crystal, space group, functional, result
barium zirconium tin nitride (Ba₂ZrSnN₄), "I4̄, tetragonal", HSE06, calculated band gap 3.09 eV
CaMg₂AsP, "P3m1, trigonal", r2SCAN, u_rms of Ca along c at 298 K 0.094 Å; rms vibrational amplitude of calcium in a direction perpendicular to c at 298 K 0.097 Å; u_rms of Mg along c at 298 K 0.094 Å; rms vibrational amplitude of magnesium in a direction perpendicular to c at 298 K 0.093 Å; u_rms of As along c at 298 K 0.085 Å; rms vibrational amplitude of arsenic in a direction perpendicular to c at 298 K 0.082 Å